Simulation summary

Calculations on GaAl2As2Sb (I-4m2) with DFT-LDA (remark: doubtful) yield an electron band mass of 0.08 m_0.
With r2SCAN+U, we obtain for NbMnLaCaO₆ (Pc) an electron band mass of 4.60 m_0.
Calculations on Cr₂PbBaO₈ (C2/m) with r2SCAN meta-GGA yield an electron band mass of 2.20 m_0.
Calculations on In₂(SO₄)₃·5H₂O (P1̄) with r2SCAN+rVV10 yield an electron band mass of 0.64 m_0.
Calculations on PaGaNaCl₆ (P3̄1c) with r2SCAN+rVV10 yield an electron band mass of 32.00 m_0.
With r2SCAN+rVV10, we obtain for C₆H₈AuN₃ (C2/m) an electron band mass of 0.41 m_0.
With r2SCAN meta-GGA, we obtain for BeGeAs₂ (I4̄2d) an electron band mass of 0.31 m_0.
Calculations on NbCoLaBaO₆ (P1) with r2SCAN+U yield an electron band mass of 2.90 m_0.